- La3RhAg2In3 (space group P-62m): DFT-r2SCAN ω_p 3.24 eV, RMS Fermi velocity 3.52 ×10⁵ m/s, product of electrical resistivity ρ and carrier mean free path λ 18.3 ×10⁻¹⁶ Ω m², plasma frequency along the direction where it is lowest 3.17 eV, largest principal value of ω_p 3.38 eV, resistivity–mean free path product along the best axis 15.0 ×10⁻¹⁶ Ω m²
- YCu4P3 (space group P4/nmm, #129): DFT-r2SCAN EFG V_zz (Y) -1.16 ×10²¹ V/m², asymmetry parameter η of the Y EFG tensor 0.00, EFG V_zz (Cu) -1.04 ×10²¹ V/m², asymmetry parameter η of the Cu EFG tensor 0.83, magnitude of C_Q(Cu) 5.55 MHz, highest-frequency Cu NQR line 3.07 MHz
- RaGaSnH (space group P3m1, #156): r²SCAN+rVV10 electron DOS mass m_de 0.062 m0, N_C (300 K) 3.9e+17 cm⁻³, energy distance from the lowest conduction band to the next 1.48 eV, valence-band hole effective mass 0.22 m0, hole DOS mass m_dh 0.48 m0, valence band effective density of states N_v at 300 K 8.3e+18 cm⁻³
- Zr2Co2Sn (space group Cmmm, #65): DFT (LDA) volume per atom 16.5 Å3/atom
- La3AgZn3 (space group Imm2): DFT-r2SCAN resistivity–mean free path product along the worst axis 28.3 ×10⁻¹⁶ Ω m²
- ZrTiMoLi (space group F-43m): PET-MAD-S 1.6 (machine-learned potential) volume per atom 17.0 Å3/atom
- bixbyite In2O3 (space group Ia-3), electrons: HSE06+SOC peak relaxation-time-normalized power factor at 300 K 1.9 ×10¹⁰ W/(m K² s), peak relaxation-time-normalized power factor at 600 K 5.4 ×10¹⁰ W/(m K² s), peak relaxation-time-normalized power factor at 900 K 9.7 ×10¹⁰ W/(m K² s)
- Ba2CaB2SeS5 (space group Cm, #8): DFT-r2SCAN formation energy -1.60 eV/atom
- Ba4O3 (space group P-43m, #215), CB electrons: HSE06+SOC peak relaxation-time-normalized power factor at 300 K 22 ×10¹⁰ W/(m K² s), peak relaxation-time-normalized power factor at 600 K 45 ×10¹⁰ W/(m K² s), peak relaxation-time-normalized power factor at 900 K 58 ×10¹⁰ W/(m K² s)
- Pt2AlSi (space group P4mm, #99): DFT-r2SCAN D(E_F) with spin-orbit interaction 0.30 per eV per atom, SOC-corrected cohesive energy 5.41 eV/atom
- ScTi2Pd3 (space group Cmmm, #65): r²SCAN+SOC magnetocrystalline anisotropy K 0.024 MJ/m³, E_MAE 0.0098 meV per magnetic atom
- EuPd3 (space group Pm-3m, #221), (111) slab, 7.1 Å thick: DFT-PBEsol (remark: doubtful) N(E) within ~0.2 eV of E_F 2.745 states/eV per atom
- Sr6IrZn (space group C2/m, #12): r²SCAN+rVV10 average Bader volume of Sr 37.0 Å^3, average Bader volume of Ir 65.3 Å^3, average Bader volume of Zn 65.3 Å^3
- Gd(C2O4)Cl·3H2O (space group P2_1/c, #14): r²SCAN+rVV10 c-axis electron effective mass 2.8 m0, effective electron mass in the b direction 31 m0
- Mn3CrO8 (space group R-3m, #166): r²SCAN+SOC μ₀M_spin 1.02 T
- AgHg2InSe4 (space group Cm, #8): HSE06+SOC electron band mass 0.06 m0